DFT results

SbOF3 in P-1 was studied in r2SCAN+rVV10 with independent particles and HSE06's gap, where absorption reaches 1 per μm (remark: 0.51 eV above the gap), where its photon energy at which absorption reaches 1 per μm equals 4.93 eV.
sodium scandium zirconium selenide (Na₃ScZrSe₅) in No. 8 (gap: HSE06, wavelength: 589, thickness: 500) was studied in r2SCAN with independent particles and HSE06's gap, where absorption reaches 1 per μm (remark: by direct transitions alone, 0.16 eV above the indirect gap), where its photon energy at which absorption reaches 1 per μm equals 1.62 eV.